Simulation summary

GaPd2Pt3 (C2/m)
functional: r²SCAN
total magnetic moment: 0.00 μB/formula unit

BaSrO2 (Pmmn)
functional: r²SCAN
total magnetic moment: 0.00 μB/formula unit

Co3Fe2Ni3 (P-4m2)
functional: GGA-PBEsol
remark: another spin order may be lower
total magnetic moment: 11.84 μB/formula unit

thallium tetrafluoroaluminate (TlAlF4) (I4/mcm)
functional: r²SCAN
total magnetic moment: 0.00 μB/formula unit

MgSeO4·2H2O (R3)
functional: r²SCAN
total magnetic moment: 0.00 μB/formula unit

ilmenite-type cadmium metastannate
functional: HSE06+D3
total magnetic moment: 0.00 μB/formula unit

EuCdGeS4 (Ama2)
functional: optB88-vdW
remark: in its own antiferromagnetic order
total magnetic moment: 0.00 μB/formula unit

Ni3PdPt (C2/m)
functional: r²SCAN
total magnetic moment: 3.1 μB/formula unit

MgO6Si2Zn (Pbca)
functional: r²SCAN+rVV10
total magnetic moment: 0.00 μB/formula unit

GaGeNi (F-43m)
functional: r²SCAN
total magnetic moment: 0.00 μB/formula unit

CuReO4 (I-4)
functional: GGA-PBE
total magnetic moment: 0.00 μB/formula unit

CdNa2Sn (P63/mmc)
functional: optB86b-vdW
total magnetic moment: 0.00 μB/formula unit

AuScGeTe3 (R3m)
functional: r²SCAN+rVV10
total magnetic moment: 0.00 μB/formula unit

Ba3NiOP2 (P4/mmm)
functional: r²SCAN
remark: another spin order may be lower
total magnetic moment: 1.91 μB/formula unit

Li2Pt3 (R-3m)
functional: r²SCAN
total magnetic moment: 0.00 μB/formula unit

MnO4Pd (Fdd2)
functional: r²SCAN+U
total magnetic moment: 0.00 μB/formula unit

Sb4TeSe5 (Pmn21)
functional: r²SCAN+rVV10
total magnetic moment: 0.00 μB/formula unit

Au7Cr (Fm-3m)
functional: r²SCAN
total magnetic moment: 4.45 μB/formula unit

BeIn7O32SV7 (P1)
functional: r²SCANh
total magnetic moment: 0.00 μB/formula unit

B11BeSc2Y2Zr2 (Pm)
functional: r²SCAN
total magnetic moment: 0.00 μB/formula unit

Fe6Ge4HfSi2 (P6/mmm)
functional: HSE06
total magnetic moment: 0.00 μB/formula unit

AlCoTiV (F-43m)
functional: r²SCAN
total magnetic moment: 3.0 μB/formula unit

Al4Fe3Ru (P4/mmm)
functional: vdW-DF2
remark: other calculations of this phase find no net moment
total magnetic moment: 2.12 μB/formula unit

H3LaO6Sr2Ti3 (P63/mmc)
functional: r²SCAN
total magnetic moment: 0.00 μB/formula unit